r²SCAN+rVV10 run on Be3PoTe2 (No. 36) finished: formation energy = -0.3 eV/atom
r²SCAN run on Ag2NO3Br (No. 62) finished: formation energy = -0.3 eV/atom
r²SCAN+rVV10 run on Hf(H2PO4)(PO4)·2H2O (No. 4) finished: formation energy = -2.0 eV/atom
r²SCAN run on PdRuMn6 (No. 200) (remark: not the ground state; doubtful) finished: formation energy = 0.1 eV/atom
r²SCAN run on LaTiVO6 (P4mm) finished: formation energy = -3.1 eV/atom
r²SCAN run on K2NaPdF6 (I4/mmm) finished: formation energy = -2.5 eV/atom
r²SCAN+rVV10 run on C6H5N3OS (No. 4) finished: formation energy = -0.1 eV/atom
r²SCAN run on Al2InSc (No. 123) finished: formation energy = -0.4 eV/atom
r²SCAN run on Ca2Pd6P3 (P-62m) finished: formation energy = -0.9 eV/atom
r²SCAN run on NiWO4 (P2/c) finished: formation energy = -2.0 eV/atom; vs measured: formation enthalpy -1128.4 kJ/mol (298 K)
r²SCAN+rVV10 run on Na2ScCl5 (Cmcm) finished: formation energy = -2.3 eV/atom
r²SCAN run on Ti4N3 (No. 139) finished: formation energy = -1.7 eV/atom